Crystal; Space group; Method; Remark; Result
Sr2FeTaO6; P4/mmm; PBEsol; -; "unit cell volume (10 atoms) 123.2 Å³; volume per atom 12.32 Å³"
yttrium aluminum gallium nitride YAl4GaN6; P3m1; PET-OMAD-S (machine-learned potential); -; "unit cell volume 140.6 Å³; number of atoms in the cell 12; volume per atom 11.72 Å³"
cesium chromium oxide Cs2CrO4; Pnma; r²SCAN0; -; "unit cell volume 591.1 Å³; number of atoms in the cell 28"
lead magnesium sulfide PbMgS2; Cm; vdW-DF-cx; doubtful; "cell volume V 184.8 Å³; number of atoms in the cell 8"
SiC; P63/mmc; PBEsol; -; cell volume V (4 atoms) 33.36 Å³
magnesium copper tungsten oxide MgCu2WO6; R3; PBEsol; -; "cell volume V (hexagonal axes) 316.2 Å³; number of formula units Z 3; volume per atom 10.54 Å³"
V2Mn4GeSi; P4/mmm; PET-OMat-S (machine-learned potential); -; "cell volume 94.45 Å³; number of formula units Z 1; volume per atom 11.81 Å³"
damiaoite (PtIn2); -; optB88-vdW; -; unit-cell volume (Z = 4) 271.2 Å³
barium strontium lead oxide BaSrPb2O6; Imm2; PBEsol+D3(BJ); -; "conventional cell volume (20 atoms) 305.5 Å³; volume per atom 15.28 Å³"
rhodium germanide Rh3Ge; I4/mcm; r²SCAN; -; "unit cell volume 222.4 Å³; number of formula units Z 4; volume per atom 13.90 Å³"
neptunium beryllium phosphide NpBeP; P63/mmc; r²SCAN; -; cell volume (6 atoms) 99.72 Å³
cobalt silicide Co2Si; Fm-3m; PBEsol; -; unit cell volume (Z = 4) 141.0 Å³
yttrium chromium sulfide YCrS3; Pnma; r²SCAN; -; cell volume (20 atoms) 381.2 Å³
intermetallic Y2Co2Zn; Immm; r²SCAN; -; "cell volume V 180.6 Å³; number of atoms in the cell 10; volume per atom 18.06 Å³"
SrCa2PN; Cc; PBEsol; -; cell volume (Z = 4) 438.4 Å³
fluorite-type LuH2; Fm-3m; PBEsol; -; volume of the unit cell (12 atoms) 121.9 Å³